1. LiNiCuZnSb2 [I212121], (101) surface: DFT (r2SCAN) (remark: on (101), next to Ni and Zn) r2SCAN energy of H₂ fragments coadsorbed on neighboring sites -0.05 eV
2. ZrSn2 [Fddd], (311) surface: DFT (r2SCAN) (remark: on (311), next to Sn and Zr) r2SCAN energy of H₂ fragments coadsorbed on neighboring sites -0.02 eV